Computed values

At the DFT (PBEsol) level, cubic TaRuCoGa [F-43m] (remark: other calculations of this phase find no net moment) shows a magnetic moment per formula unit of 0.97 μB.